compound  space group  case  theory  remark  highest Γ-point phonon frequency [cm-1]
Al2YN3  #44  -  r2SCAN meta-GGA  without LO-TO splitting  715
Pt7Mo  #139  -  MACE-MPA-0 (machine-learned potential)  without LO-TO splitting  176
Nb3Ru4Al  I4/mmm  -  GGA-PBEsol  without LO-TO splitting  327
Y2CoPtB  P4/mmm  +1.5% biaxial strain in the (110) plane  r2SCAN meta-GGA  without LO-TO splitting  699